Computed values

formula; space group; method; remark; result
CeLaSi; I4/mmm; r2SCAN; -; "cell volume 331.8 Å³; number of atoms in the cell 12"
C5ScTa5; C2/m; r2SCAN; -; cell volume (22 atoms) 265.3 Å³
S2SeTeZn4; P-4m2; r2SCAN; -; "cell volume 179.6 Å³; number of atoms in the cell 8; volume per atom 22.45 Å³"
rhenium(VII) oxide; P2_12_12_1; revTPSS; it relaxed far from the starting structure; "cell volume (72 atoms) 1277 Å³; volume per atom 17.74 Å³"
Mg2TiZn3; P4/mmm; r2SCAN; -; "cell volume 98.94 Å³; number of formula units Z 1"
Dy6LuO36Pr17; P1; r2SCAN; -; "cell volume 1012 Å³; number of formula units Z 1"
O12Ti6W; R-3; HSE06; -; cell volume (hexagonal axes, Z = 3) 596.7 Å³
NiO9Se3Sr2; P-1; r2SCAN+U; -; "cell volume 450.0 Å³; number of atoms in the cell 30"
CoNaO4Pt; P4_122; r2SCAN; -; cell volume (28 atoms) 313.3 Å³
zircon-type lutetium orthovanadate; I4_1/amd; HSE06; -; "cell volume 307.4 Å³; number of formula units Z 4; volume per atom 12.81 Å³"
MoSiV2; Ama2; r2SCAN; -; cell volume (16 atoms) 213.6 Å³
HfO3Zn; R-3; r2SCAN+rVV10; -; cell volume (hexagonal axes, Z = 6) 342.6 Å³
B2Ir2Y; Fddd; r2SCAN; -; cell volume (Z = 8) 582.5 Å³
CNb2Sb2; R-3m; vdW-DF-cx; -; "cell volume (hexagonal axes, Z = 3) 289.8 Å³; volume per atom 19.32 Å³"
PdPt7Zr; Fmm2; PET-OMat-S (machine-learned potential); -; cell volume (36 atoms) 575.1 Å³
AsCaO6Sb; P312; PBEsol; -; "cell volume (Z = 1) 112.7 Å³; volume per atom 12.52 Å³"